defect chalcopyrite ZnAl₂Te₄ by ensemble Monte Carlo (on r2SCAN's valleys corrected by HSE06) → drift velocity of electrons in an electric field of 100 kV/cm 0.68 10⁷ cm/s